Sr2RhIrIn4 (Amm2) | r2SCAN | interband imaginary permittivity ε″ at 0.5 eV 46 | interband imaginary permittivity ε″ at 0.75 eV 33 | interband imaginary permittivity ε″ at 1 eV 25 | interband imaginary permittivity ε″ at 1.25 eV 23 | interband imaginary permittivity ε″ at 1.5 eV 20 | interband imaginary permittivity ε″ at 2 eV 11
Au2Hf2In (P4_2/mnm) | r2SCAN | interband imaginary permittivity ε″ at 0.5 eV 31 | interband imaginary permittivity ε″ at 0.75 eV 35 | interband imaginary permittivity ε″ at 1 eV 42 | interband imaginary permittivity ε″ at 1.25 eV 42 | interband imaginary permittivity ε″ at 1.5 eV 32 | interband imaginary permittivity ε″ at 2 eV 24
GaGe3Ni3 (R-3) | r2SCAN | interband imaginary permittivity ε″ at 3 eV 12 | interband imaginary permittivity ε″ at 5 eV 16
PtSn3Sr2 (Cm) | r2SCAN | interband imaginary permittivity ε″ at 3 eV 15 | interband imaginary permittivity ε″ at 5 eV 5.8
AuBiCa4O (I4mm) | r2SCAN+rVV10 | interband imaginary permittivity ε″ at 0.5 eV 18 | interband imaginary permittivity ε″ at 0.75 eV 21 | interband imaginary permittivity ε″ at 1 eV 18 | interband imaginary permittivity ε″ at 1.25 eV 8.1 | interband imaginary permittivity ε″ at 1.5 eV 2.7 | interband imaginary permittivity ε″ at 2 eV 3.3
Ag3Sc4Zn (P4/mmm) | r2SCAN | interband imaginary permittivity ε″ at 3 eV 8.3 | interband imaginary permittivity ε″ at 5 eV 6.9
La4Pt3Rh (Pmm2) | r2SCAN | interband imaginary permittivity ε″ at 3 eV 15 | interband imaginary permittivity ε″ at 5 eV 8.6
Mg4Zn3 (P6/mmm) | r2SCAN | interband imaginary permittivity ε″ at 3 eV 6.2 | interband imaginary permittivity ε″ at 5 eV 1.1
Fe4RuTa5 (P4/mmm) | r2SCAN | interband imaginary permittivity ε″ at 0.5 eV 47 | interband imaginary permittivity ε″ at 0.75 eV 37 | interband imaginary permittivity ε″ at 1 eV 28 | interband imaginary permittivity ε″ at 1.25 eV 32 | interband imaginary permittivity ε″ at 1.5 eV 28 | interband imaginary permittivity ε″ at 2 eV 24
AuFeMn2N (P4/mmm) | r2SCAN | interband imaginary permittivity ε″ at 3 eV 15 | interband imaginary permittivity ε″ at 5 eV 9.8
U2Os2Zn (Immm) | r2SCAN | interband imaginary permittivity ε″ at 0.5 eV 79 | interband imaginary permittivity ε″ at 0.75 eV 48 | interband imaginary permittivity ε″ at 1 eV 40 | interband imaginary permittivity ε″ at 1.25 eV 36 | interband imaginary permittivity ε″ at 1.5 eV 34 | interband imaginary permittivity ε″ at 2 eV 28
Sr2Rh5Si4 (Fmmm) | r2SCAN | interband imaginary permittivity ε″ at 3 eV 7.5 | interband imaginary permittivity ε″ at 5 eV 5.8
AsS2Te3Y6 (C2/m) | r2SCAN+rVV10 | interband imaginary permittivity ε″ at 0.5 eV 49 | interband imaginary permittivity ε″ at 0.75 eV 37 | interband imaginary permittivity ε″ at 1 eV 11 | interband imaginary permittivity ε″ at 1.25 eV 5.7 | interband imaginary permittivity ε″ at 1.5 eV 7.0 | interband imaginary permittivity ε″ at 2 eV 9.9
AcLaSb4Th2 (P2/m) | r2SCAN+rVV10 | interband imaginary permittivity ε″ at 0.5 eV 1.6 | interband imaginary permittivity ε″ at 0.75 eV 0.80 | interband imaginary permittivity ε″ at 1 eV 0.60 | interband imaginary permittivity ε″ at 1.25 eV 1.0 | interband imaginary permittivity ε″ at 1.5 eV 4.0 | interband imaginary permittivity ε″ at 2 eV 6.4
Ca2Ge3Ni4Sn (P-4m2) | r2SCAN | interband imaginary permittivity ε″ at 0.5 eV 53 | interband imaginary permittivity ε″ at 0.75 eV 62 | interband imaginary permittivity ε″ at 1 eV 36 | interband imaginary permittivity ε″ at 1.25 eV 23 | interband imaginary permittivity ε″ at 1.5 eV 19 | interband imaginary permittivity ε″ at 2 eV 10
Hf5Ir6Mg (Immm) | r2SCAN | interband imaginary permittivity ε″ at 0.5 eV 30 | interband imaginary permittivity ε″ at 0.75 eV 29 | interband imaginary permittivity ε″ at 1 eV 23 | interband imaginary permittivity ε″ at 1.25 eV 21 | interband imaginary permittivity ε″ at 1.5 eV 20 | interband imaginary permittivity ε″ at 2 eV 18
In2Nb5 (C2/m) | r2SCAN | interband imaginary permittivity ε″ at 0.5 eV 77 | interband imaginary permittivity ε″ at 0.75 eV 59 | interband imaginary permittivity ε″ at 1 eV 46 | interband imaginary permittivity ε″ at 1.25 eV 37 | interband imaginary permittivity ε″ at 1.5 eV 31 | interband imaginary permittivity ε″ at 2 eV 24
B8Ru6V7 (P6/m) | r2SCAN | interband imaginary permittivity ε″ at 0.5 eV 88 | interband imaginary permittivity ε″ at 0.75 eV 47 | interband imaginary permittivity ε″ at 1 eV 43 | interband imaginary permittivity ε″ at 1.25 eV 47 | interband imaginary permittivity ε″ at 1.5 eV 40 | interband imaginary permittivity ε″ at 2 eV 34
Ag2GaZn5 (I4mm) | r2SCAN | interband imaginary permittivity ε″ at 3 eV 9.6 | interband imaginary permittivity ε″ at 5 eV 2.0
Al4InRhSc (P4/mmm) | r2SCAN | interband imaginary permittivity ε″ at 0.5 eV 25 | interband imaginary permittivity ε″ at 0.75 eV 20 | interband imaginary permittivity ε″ at 1 eV 17 | interband imaginary permittivity ε″ at 1.25 eV 17 | interband imaginary permittivity ε″ at 1.5 eV 18 | interband imaginary permittivity ε″ at 2 eV 19
ScZrIr (Pnma) | r2SCAN | interband imaginary permittivity ε″ at 0.5 eV 53 | interband imaginary permittivity ε″ at 0.75 eV 29 | interband imaginary permittivity ε″ at 1 eV 23 | interband imaginary permittivity ε″ at 1.25 eV 21 | interband imaginary permittivity ε″ at 1.5 eV 20 | interband imaginary permittivity ε″ at 2 eV 17
GeRu4V3 (Pmmm) | r2SCAN | interband imaginary permittivity ε″ at 3 eV 30 | interband imaginary permittivity ε″ at 5 eV 12
La3Co2Sn7 (Cmmm) | r2SCAN | interband imaginary permittivity ε″ at 0.5 eV 48 | interband imaginary permittivity ε″ at 0.75 eV 32 | interband imaginary permittivity ε″ at 1 eV 33 | interband imaginary permittivity ε″ at 1.25 eV 28 | interband imaginary permittivity ε″ at 1.5 eV 26 | interband imaginary permittivity ε″ at 2 eV 22
Nb5PtTa2 (I4/mmm) | r2SCAN | interband imaginary permittivity ε″ at 3 eV 14 | interband imaginary permittivity ε″ at 5 eV 14
Ta6NbPd (Cmmm) | r2SCAN | interband imaginary permittivity ε″ at 3 eV 13 | interband imaginary permittivity ε″ at 5 eV 14
AsHf2Se2 (R-3m) | r2SCAN+rVV10 | interband imaginary permittivity ε″ at 0.5 eV 0.00 | interband imaginary permittivity ε″ at 0.75 eV 0.27 | interband imaginary permittivity ε″ at 1 eV 6.1 | interband imaginary permittivity ε″ at 1.25 eV 9.6 | interband imaginary permittivity ε″ at 1.5 eV 17 | interband imaginary permittivity ε″ at 2 eV 5.7
AsAu3Sr2 (Fmmm) | r2SCAN | interband imaginary permittivity ε″ at 0.5 eV 12 | interband imaginary permittivity ε″ at 0.75 eV 19 | interband imaginary permittivity ε″ at 1 eV 22 | interband imaginary permittivity ε″ at 1.25 eV 21 | interband imaginary permittivity ε″ at 1.5 eV 18 | interband imaginary permittivity ε″ at 2 eV 14
CaCuGa4Ni2 (R-3m) | r2SCAN | interband imaginary permittivity ε″ at 0.5 eV 43 | interband imaginary permittivity ε″ at 0.75 eV 31 | interband imaginary permittivity ε″ at 1 eV 26 | interband imaginary permittivity ε″ at 1.25 eV 22 | interband imaginary permittivity ε″ at 1.5 eV 12 | interband imaginary permittivity ε″ at 2 eV 11
BaRh5Sb3 (Cmcm) | r2SCAN | interband imaginary permittivity ε″ at 0.5 eV 66 | interband imaginary permittivity ε″ at 0.75 eV 42 | interband imaginary permittivity ε″ at 1 eV 32 | interband imaginary permittivity ε″ at 1.25 eV 28 | interband imaginary permittivity ε″ at 1.5 eV 27 | interband imaginary permittivity ε″ at 2 eV 20
RhSn4Sr (Cmcm) | r2SCAN | interband imaginary permittivity ε″ at 3 eV 13 | interband imaginary permittivity ε″ at 5 eV 6.2
CoRh4Ga5 (P4/mmm) | r2SCAN | interband imaginary permittivity ε″ at 0.5 eV 35 | interband imaginary permittivity ε″ at 0.75 eV 33 | interband imaginary permittivity ε″ at 1 eV 27 | interband imaginary permittivity ε″ at 1.25 eV 23 | interband imaginary permittivity ε″ at 1.5 eV 21 | interband imaginary permittivity ε″ at 2 eV 15
Fe2Si (Cmcm) | r2SCAN | interband imaginary permittivity ε″ at 3 eV 14 | interband imaginary permittivity ε″ at 5 eV 8.4